Na3NiGa2O6 (space group C2/m)
functional: r2SCAN+U
closest Ni–O contact distance: 1.90 Å
closest Ga–O contact distance: 1.97 Å
closest Na–O contact distance: 2.31 Å

Cr$_3$RhTe$_8$ (space group R-3m, no. 166)
functional: r2SCAN+rVV10
closest Rh–Te contact distance: 2.67 Å
closest Cr–Te contact distance: 2.69 Å

Pt$_6$Cu$_2$B (space group Fm-3m, no. 225)
functional: r2SCAN
closest Pt–B contact distance: 2.06 Å
closest Pt–Cu contact distance: 2.82 Å

AcHICl (space group R3m, no. 160)
functional: r2SCAN+rVV10
closest Ac–H contact distance: 2.49 Å
closest Ac–Cl contact distance: 3.02 Å
closest H–I contact distance: 3.35 Å

La$_2$Ir$_3$PtGa$_4$ (space group P-4m2, no. 115)
functional: r2SCAN
closest Ir–Ga contact distance: 2.51 Å
closest Pt–Ga contact distance: 2.52 Å
closest La–Ir contact distance: 3.26 Å

Ba$_3$Ho$_2$Cu$_2$PtO$_{10}$ (space group C2/m, no. 12)
functional: r2SCAN+U
closest Cu–O contact distance: 1.94 Å
closest Pt–O contact distance: 2.01 Å
closest Ho–O contact distance: 2.23 Å
closest Ba–O contact distance: 2.50 Å

Y2ScCu6 (space group P6/mmm)
functional: r2SCAN
NN Cu–Cu separation: 2.39 Å
closest Sc–Cu contact distance: 2.94 Å
closest Y–Cu contact distance: 2.97 Å

Au$_8$In$_2$Al (space group C2/m, no. 12)
functional: r2SCAN
closest Au–Al contact distance: 2.56 Å
closest Au–In contact distance: 2.78 Å

Sc6Zr2O (space group C2/m)
functional: r2SCAN
closest Sc–O contact distance: 2.20 Å
NN Sc–Sc separation: 2.90 Å
closest Sc–Zr contact distance: 3.08 Å

CsPuSbO$_6$ (space group Imma, no. 74)
functional: r2SCAN
closest Sb–O contact distance: 1.96 Å
closest Pu–O contact distance: 2.04 Å
closest Cs–O contact distance: 3.23 Å

Y5Rh2Cu (space group I4/mcm)
functional: r2SCAN
closest Y–Rh contact distance: 2.85 Å
closest Y–Cu contact distance: 3.19 Å

CuIn2PuO8 (space group P-1)
functional: r2SCAN+U
closest Cu–O contact distance: 1.83 Å
closest Pu–O contact distance: 1.83 Å
closest In–O contact distance: 2.11 Å

K4Fe4(PO4)5 (space group Cc)
functional: r2SCAN+U
closest P–O contact distance: 1.51 Å
closest Fe–O contact distance: 1.90 Å
closest K–O contact distance: 2.68 Å

Mg$_2$Au$_4$ZnAl (space group R-3m, no. 166)
functional: r2SCAN
closest Au–Al contact distance: 2.73 Å
closest Mg–Au contact distance: 2.75 Å
closest Au–Zn contact distance: 2.80 Å

SrSc$_2$Pd$_9$ (space group R-3m, no. 166)
functional: r2SCAN
NN Pd–Pd separation: 2.59 Å
closest Sc–Pd contact distance: 3.02 Å
closest Sr–Pd contact distance: 3.07 Å

KLi2SbCl6 (space group R-3)
functional: r2SCAN+rVV10
closest Li–Cl contact distance: 2.52 Å
closest Sb–Cl contact distance: 2.66 Å
closest K–Cl contact distance: 3.11 Å

Ca$_2$AgAl (space group P4/mmm, no. 123)
functional: r2SCAN
closest Ca–Ag contact distance: 3.18 Å
closest Ca–Al contact distance: 3.25 Å

Na$_2$CeSnCl$_8$ (space group P2/m, no. 10)
functional: r2SCAN+rVV10
closest Sn–Cl contact distance: 2.59 Å
closest Ce–Cl contact distance: 2.67 Å
closest Na–Cl contact distance: 2.74 Å

ScZr$_4$N (space group C2/c, no. 15)
functional: r2SCAN
closest Zr–N contact distance: 2.24 Å
closest Sc–Zr contact distance: 3.22 Å

C$_{10}$H$_6$Br$_2$Cl$_4$CuN$_2$ (space group C2/c, no. 15)
functional: r2SCAN+rVV10
closest Cu–Cl contact distance: 2.24 Å

CdZnSe$_2$ (space group Pmn2$_1$, no. 31)
functional: r2SCAN+rVV10
closest Zn–Se contact distance: 2.44 Å
closest Cd–Se contact distance: 2.62 Å

Pb2Sb2Te5 (space group P-3m1)
functional: r2SCAN+rVV10
closest Sb–Te contact distance: 3.01 Å
closest Pb–Te contact distance: 3.21 Å

HfB2O5 (space group P21/c)
functional: r2SCAN
closest B–O contact distance: 1.42 Å
closest Hf–O contact distance: 2.08 Å

Ba$_2$Co$_5$Ge$_4$ (space group C2/m, no. 12)
functional: r2SCAN
closest Co–Ge contact distance: 2.31 Å
NN Co–Co separation: 2.39 Å
closest Ba–Ge contact distance: 3.30 Å